DFT results

CrDy3S6 (Pnnm) / hybrid DFT (HSE06) / volume of the conventional unit cell (40 atoms): 793.2 Å³
IrNaO3 (R-3) / r2SCAN+rVV10 / volume of the conventional unit cell (hexagonal axes, Z = 6): 368.7 Å³ / volume per atom: 12.29 Å³
germanium diselenide (GeSe2) (I4_1/amd) / hybrid DFT (HSE06) / volume of the conventional unit cell (Z = 4): 256.1 Å³
cotunnite-type manganese(II) fluoride / hybrid DFT (HSE06) (remark: not the ground state) / volume of the conventional unit cell (12 atoms): 136.2 Å³
AlCu5Zr2 (Pbam) / DFT (r2SCAN) / volume of the conventional unit cell (16 atoms): 235.5 Å³
FeTi (Cmmm) / DFT (r2SCAN) / volume of the conventional unit cell: 266.4 Å³ / number of atoms in the cell: 20 / volume per atom: 13.32 Å³
indium (In) (P6_3/mmc) / PET-OMAD-S (machine-learned potential) / volume of the conventional unit cell: 102.6 Å³ / number of atoms in the cell: 4
B5NP2As2 (R3m) / DFT-PBE / volume of the conventional unit cell (hexagonal axes): 346.0 Å³ / number of formula units Z: 3
Hg2ZnMg3S4Se2 (P1) / DFT (r2SCAN) / volume of the conventional unit cell: 290.3 Å³ / number of formula units Z: 1 / volume per atom: 24.19 Å³
Fe6GeSn (P4/mmm) / DFT-PBEsol / volume of the conventional unit cell: 96.52 Å³ / number of formula units Z: 1
Ga5Ti3 (Pmmm) / HSE12 / volume of the conventional unit cell (8 atoms): 123.3 Å³ / volume per atom: 15.41 Å³
CrMnO3 (R3) / PET-OMat-S (machine-learned potential) / volume of the conventional unit cell (hexagonal axes, 30 atoms): 315.9 Å³